Calculated properties

Sc3Te (Cmcm) by r2SCAN => energy of formation -0.68 eV per atom